DFT results

Task: estimate the DFT-HSE06 result for BeZnTe<sub>2</sub> [P3m1].
Answer: conventional cell volume 102.4 Å³ and number of formula units Z 1

Q: What does AM05 give for HfTiSnO6 [P312]?
A: The conventional cell volume is 102.8 Å³ and the number of atoms in the cell is 9.

Task: estimate the DFT-r2SCAN result for AuCu2Li [I-4m2].
Answer: conventional cell volume 105.1 Å³ and number of formula units Z 2

Q: What does DFT-PBEsol give for Au<sub>4</sub>HfS<sub>4</sub> [I-42m]?
A: The conventional cell volume is 396.1 Å³ and the number of atoms in the cell is 18.

Q: What does DFT-r2SCAN give for rutile iridium oxide?
A: The conventional cell volume (Z = 2) is 63.67 Å³ and the volume per atom is 10.61 Å³.

Task: estimate the DFT-PBEsol result for In4PAs2Sb [R3m].
Answer: conventional cell volume (hexagonal axes) 696.3 Å³, number of formula units Z 3 and volume per atom 29.01 Å³

Q: What does DFT-r2SCAN give for Sc<sub>2</sub>Mg<sub>3</sub>Al<sub>2</sub> [Cmmm]?
A: The conventional cell volume is 295.4 Å³ and the number of formula units Z is 2.

Task: estimate the DFT-HSE06 result for Be2PdS3 [P42/mmc].
Answer: conventional cell volume 189.0 Å³ and number of atoms in the cell 12